Within DFT (r2SCAN), Mn6FeAlSi2 (I4/m) is found to have a largest atomic moment of 3.34 μB, a magnetisation of 0.40 T, a size of the spin polarisation at Fermi level of 62 % and a lead of parallel spins over the best other order of -147 meV per magnetic atom.